Calculated properties

Task: estimate the r2SCAN+U+rVV10 result for Tl7V2O2Cl9 [Pmmm, no. 47] (remark: the magnetic order is undecided).
Answer: net magnetic moment 3.99 μB per formula unit

Task: estimate the r2SCAN+rVV10 result for RbMn2AlO6 [Cmcm, no. 63] (remark: the magnetic order is undecided).
Answer: total spin moment 6.0 μB per formula unit

Q: What does r2SCAN+rVV10 give for Rb2PdP2 [Cmcm, no. 63]?
A: The net moment is 0.00 μB per formula unit.

Task: estimate the r2SCAN+rVV10 result for SrSbSe2F [P4/nmm, no. 129].
Answer: total spin moment per formula unit 0.00 μB

Task: estimate the DFT (r2SCAN) result for FeVO4 (iron vanadate) [Cmcm, no. 63].
Answer: net magnetic moment per formula unit 0.00 μB

Q: What does r2SCAN+U+rVV10 give for Mn2AsBr [R-3m, no. 166]?
A: The magnetic moment per formula unit is 0.00 μB.

Task: estimate the B3LYP result for double perovskite cesium sodium iron chloride (remark: in its own antiferromagnetic order).
Answer: magnetic moment 0.00 μB per formula unit

Task: estimate the B3LYP result for Zn8Be8Ge15OsN32 [P-4].
Answer: total spin moment 0.00 μB per formula unit